First-principles data

Ga5Al3N7As in P3m1; HISS+SOC; calculated band gap E_g: 0.0 eV
BaAg2SiTe2Se2 in C2; HSE06 + spin-orbit coupling; intrinsic electrical conductivity divided by the relaxation time at 600 K: 0.00031 ×10¹⁸ per Ω m s; intrinsic electrical conductivity divided by the relaxation time at 900 K: 0.011 ×10¹⁸ per Ω m s
hexagonal PrNi₄B in P6/mmm, no. 191; DFT-r2SCAN; spectral reflectance R(λ) at 450 nm: 55 %; spectral reflectance R(λ) at 550 nm: 61 %; spectral reflectance R(λ) at 633 nm: 63 %; spectral reflectance R(λ) at 650 nm: 63 %
monoclinic FeTaTe₂ in Cm, no. 8; r²SCAN+rVV10; bulk/shear modulus ratio: 2.12; v_l: 2.99 km s⁻¹; transverse wave speed c_T: 1.61 km s⁻¹; mean sound velocity v_m: 1.79 km s⁻¹; θ_D: 184 K; κ_L,min: 0.41 W/m-K
hexagonal Zr₆CoBi₂ in P6̄2m, no. 189; DFT-r2SCAN; volume: 22 Å^3/atom
monoclinic C₁₆H₁₁BrO in P2₁/c, no. 14, at 1.5 GPa; rVV10 (remark: doubtful); electron band mass: 5.23 m0
Ba3CoN2F in P4/mmm; DFT-r2SCAN; worst-axis resistivity scaling figure of merit ρ_0 × λ: 195 ×10⁻¹⁶ Ω m²
monoclinic InB₃O₆ in C2, no. 5; DFT-r2SCAN; maximum polar-mode LO frequency ω_LO: 1576 1/cm
monoclinic Sc₅Nb₂O₁₂ in C2/m, no. 12; r²SCAN+D3(BJ); volume: 11 Å^3/atom
tetragonal Mg₅PdAu₄ in P4/mmm, no. 123; DFT-r2SCAN; V_zz(Pd): 0.89 ×10²¹ V/m²; η of the EFG at Pd: 0.00; modulus of the palladium nuclear quadrupole coupling e²Qq/h: 14.1 MHz; maximum palladium nuclear quadrupole resonance (NQR) frequency: 4.24 MHz
Tl3Bi2SbTe6 in C2/m; r²SCAN+rVV10; formation energy from the elements: -0.3 eV/atom
L12 lanthanum tristannide, neutral V_La center, lanthanum-rich environment; DFT-r2SCAN; formation energy before relaxation: 3.33 eV